First-principles data

Formula; Space group; Method; Result
GaVSi7O18; P1, no. 1; r²SCAN+rVV10; cell volume V (27 atoms) 344.2 Å³
GaAl3N3P; Cm; r²SCAN; unit cell volume (16 atoms) 205.8 Å³
BaNiSnGe2; Fmm2, no. 42; SevenNet-l3i5 (machine-learned potential); "volume of the unit cell (Z = 4) 454.9 Å³; volume per atom 22.75 Å³"
Sc5ZnIn3; P63/mcm, no. 193; r²SCAN; volume of the unit cell (Z = 2) 400.9 Å³
Mg2AuNi; P4/mmm, no. 123; PET-OMat-S (machine-learned potential); "cell volume V 64.12 Å³; number of atoms in the cell 4"
Fe5Co8C4; Cmmm; GGA-PBE; unit cell volume (34 atoms) 330.5 Å³
Heusler TiPd2In; -; GGA-PBEsol; "unit cell volume (Z = 4) 257.3 Å³; volume per atom 16.08 Å³"
Pb2ZnSSe2; Imm2, no. 44; MACE-MPA-0 (machine-learned potential); "unit-cell volume 303.4 Å³; number of atoms in the cell 12; volume per atom 25.29 Å³"
Na2LiAsSe4; I-4, no. 82; DFT-LDA; unit cell volume (16 atoms) 388.5 Å³
cubic perovskite YAlO3; Pm-3m; SevenNet-0 (machine-learned potential); "cell volume 51.33 Å³; number of formula units Z 1"
skutterudite-type nickel triphosphide; -; GGA-PBEsol; "cell volume V (Z = 8) 463.2 Å³; volume per atom 14.48 Å³"
La6BiSbO6; Cm, no. 8; GGA-PBEsol; "unit cell volume (Z = 2) 606.3 Å³; volume per atom 21.65 Å³"
RbKBr2; P4/mmm, no. 123; GGA-PBE; volume of the unit cell (4 atoms) 162.4 Å³
TiCoNiGe; F-43m, no. 216; r²SCAN; "unit cell volume 198.4 Å³; number of formula units Z 4"
Ca3Ni4Sn4; I-43m, no. 217; r²SCAN; "unit cell volume 459.8 Å³; number of atoms in the cell 22; volume per atom 20.90 Å³"
Ti3TaSi4; Pmmm, no. 47; MACE-MPA-0 (machine-learned potential); "volume of the unit cell 118.7 Å³; number of formula units Z 1; volume per atom 14.84 Å³"
Er2Co2Sn; Cmmm; r²SCAN; "volume of the unit cell 201.3 Å³; number of formula units Z 2; volume per atom 20.13 Å³"
molybdic anhydride (MoO3); P4/nmm, no. 129; r²SCAN; "unit cell volume 113.8 Å³; number of formula units Z 2"
Lu2FeP2; Pn-3m, no. 224; GGA-PBE; "cell volume V (10 atoms) 193.7 Å³; volume per atom 19.37 Å³"
GeSb2Se2Te2; R-3m, no. 166; GGA-PBEsol; "cell volume V (hexagonal axes, 21 atoms) 546.4 Å³; volume per atom 26.02 Å³"
Zn4ThTi5O16; Cm, no. 8; r²SCANh; cell volume V (Z = 2) 597.0 Å³
Cu3TiTe2S2; Cmm2, no. 35; r²SCAN; volume of the unit cell (Z = 2) 365.9 Å³
ThZrTiO6; Cm; MACE-MPA-0 (machine-learned potential); "unit cell volume (Z = 2) 257.0 Å³; volume per atom 14.28 Å³"
AlBiFe2O6; R3, no. 146; GGA-PBE; unit cell volume (hexagonal axes, Z = 3) 338.5 Å³
RbCuH2O2; C2, no. 5; GGA-PBEsol; "unit cell volume (12 atoms) 187.8 Å³; volume per atom 15.65 Å³"
Ca3Zr4As3; Cmmm; r²SCAN; "unit-cell volume (Z = 2) 499.8 Å³; volume per atom 24.99 Å³"
In2SeS; R3m, no. 160; PBE+D3(BJ); "volume of the unit cell (hexagonal axes) 332.4 Å³; number of atoms in the cell 12"
Hg5S2Te3; R3m, no. 160; r²SCAN; "unit cell volume (hexagonal axes) 948.3 Å³; number of formula units Z 3; volume per atom 31.61 Å³"
YAg3Al2; Cmcm; r²SCAN; unit cell volume (24 atoms) 464.6 Å³
Cs2MoBr6; P-3m1, no. 164; GGA-PBEsol; cell volume (9 atoms) 295.9 Å³
α-lithium iodate; -; PBEsol+D3; "conventional cell volume (Z = 2) 122.7 Å³; volume per atom 12.27 Å³"
In2Ga3P2As3; Imm2; PET-OMAD-S (machine-learned potential); "cell volume V 474.8 Å³; number of atoms in the cell 20"